DFT results

Compound, Space group, System, Method, Solution energy of Ge [eV], Dissolution energy of germanium at saturation [eV], Volume change per Ge solute atom [Å3]
trigonal niobium hemicarbide (Nb2C), P-3m1, dilute Ge impurity, DFT (r2SCAN), 2.29, 3.65, 12.0